Computed values

formula  symmetry  functional  result
Rb2Tl2SnBr6  C2/m  r2SCAN+rVV10  hole effective mass along [101] 0.69 m0; b-axis hole mass mh,b 11 m0; effective mass of holes in a direction inclined at 6° to [10−1] 39 m0
Cs4IO5  I4  r2SCAN+rVV10  effective mass of holes in the a–b plane 8.0 m0; hole effective mass along c 18 m0